DFT results

According to PBEsol+SOC, Li$_{5}$AgCu$_{4}$ (space group Cmmm) has a calculated band gap of 0.00 eV. According to HSE06, CuCrS2 (space group R3m) has an electronic permittivity of 9.16, a refractive index of 3.03, a birefringence of 0.044, a reflectance below the gap of 0.253 and an electronic polarisability of 11.4 Å³ per formula unit. According to r2SCAN with HSE06 band edges, Mo replacing vanadium in InVO$_{4}$-V (remark: further charges may be stable) has a zero phonon line (hole capture at charge 0) of 2.71 eV, a relaxation energy (hole capture at charge 0) of 0.44 eV, a mean phonon energy (hole capture at charge 0) of 80 meV, a lower bound on the Huang Rhys factor (hole capture at charge 0) of 5.6, a classical barrier to nonradiative capture (hole capture at charge 0) of 2.89 eV and an emission peak if radiative (hole capture at charge 0) of 2.26 eV. At the r²SCAN level, Ti$_{2}$Rh$_{9}$Pd (space group P4/mmm) shows a volume of 14.0 Å³ per atom. At the r²SCAN level, HfIrGa$_{2}$ (space group Cmcm) shows an absorption of a small sphere in water (400 to 700 nm) of 14 μm²/μm³ and an absorption of a small sphere in water (700 to 1350 nm) of 4.8 μm²/μm³. At the HSE06 with spin–orbit coupling level, electrons in BaTiV2O8 (space group P-3m1) shows a highest power factor over relaxation time (300 K) of 11 ×10¹⁰ W/(m K² s), a highest power factor over relaxation time (600 K) of 26 ×10¹⁰ W/(m K² s) and a highest power factor over relaxation time (900 K) of 36 ×10¹⁰ W/(m K² s). At the r2SCAN+rVV10 level, a (112)-oriented Cs$_{2}$TlAs$_{7}$ surface (space group P2$_{1}$2$_{1}$2$_{1}$) shows a surface energy of 0.26 J/m². According to r2SCAN+U+rVV10, NiFe2I6Br2 (space group P-3) has an effective density of valence states at 300 K of 7.7e+19 per cm³, a distance to the next valence band of its spin of 0.00 eV and a distance to the valence top of the other spin of 0.24 eV.